Computed values

formula	symmetry	method	E_g (r2SCAN, 300 K) [eV]
Cu2InBS4	I-4	r2SCAN meta-GGA	1.35